{"formula": "NaCl-type gallium antimonide", "xc": "PET-OMAD-S (machine-learned potential)", "energy relative to the zinc blende structure [meV/atom]": 154.9}